Crystal; Space group; Functional; Remark; Result
CrCoBa2O6; Fm-3m, no. 225; r2SCAN+U; -; net moment 0.00 μB/formula unit
AlB2-type GdB2; -; PBEsol+SOC; -; total spin moment 7.15 μB per formula unit
CsCl-type PdCa; -; DFT (r2SCAN); -; net magnetic moment 0.00 μB/formula unit
FeBr2; P-3m1, no. 164; DFT-PBEsol; in its own antiferromagnetic order; magnetic moment per formula unit 0.00 μB
Fe2Co3Ca2O10; C2, no. 5; DFT (r2SCAN); -; net moment per formula unit 3.00 μB
VAgCl3; R-3, no. 148; r2SCAN+U; the magnetic order is undecided; net moment 3.0 μB/formula unit
YGeSbTe4; P21/m, no. 11; DFT (r2SCAN); -; magnetic moment per formula unit 0.00 μB
Mn6GePo4; P4/nmm, no. 129; r2SCAN+rVV10; -; total magnetic moment 0.00 μB per formula unit